Calculated properties

formula, space group, case, theory, formation energy with Fermi level at valence band top (charge -4) [eV]
tetragonal Cu2AlBS4, "I-4, tetragonal", "missing sulfur atom (VS), in the growth that favours it most", r2SCAN with HSE06 band edges, 14.55